rhombohedral V4Mo3 (R-3m), (0001) surface, 18.6 Å thick film | PET-OMAD-S (machine-learned potential) | γ_surf: 3.06 J/m²